First-principles data

HSE06 run on AgMg2AlTe4 (#121) finished: net magnetic moment = 0.00 μB/formula unit
r²SCAN+U run on potassium nickel trichloride (#62) finished: net magnetic moment = 0.00 μB/formula unit
r²SCAN+rVV10 run on Cs2AgSbF6 (#160) finished: net magnetic moment = 0.00 μB/formula unit
vdW-DF2 run on L21 Ni2VGa finished: net magnetic moment = 0.00 μB/formula unit